Calculated properties

r2SCAN run on Zr3AlB5 (R32) finished: volume of the conventional unit cell (hexagonal axes, 27 atoms) = 312.1 Å³
MACE-MPA-0 (machine-learned potential) run on Bi3Se2S (P-3m1) finished: volume of the conventional unit cell (6 atoms) = 166.6 Å³